DFT results

crystal; method; minimum interfacial distance [angstrom]; interface dipole potential step ΔV [eV]
cubic Co2FeAl(110)/tetragonal InGaP2(100) [zincblende (110)]; r²SCAN+rVV10; 2.16; 0.33
hexagonal Ti2AlC(0001)/hexagonal AlN(0001)B, fit 2; r²SCAN+rVV10; 2.32; 1.40